Computed values

At the TASK level, SnSeS (I2₁2₁2₁, No. 24) (1 + 1 superlattice) shows an electron effective mass m* of 0.59 mₑ. According to r²SCAN, Cu8Al (I4/mmm) (remark: metallic, and in good metals electrons carry most of the heat) has a B/G of 2.83, a speed of sound (longitudinal) of 5.25 km s⁻¹, a transverse wave speed cT of 2.57 km s⁻¹, a Debye sound velocity vD of 2.89 km s⁻¹, a Debye temperature TD of 379 K and a minimum lattice thermal conductivity κ_min of 1.1 W/mK.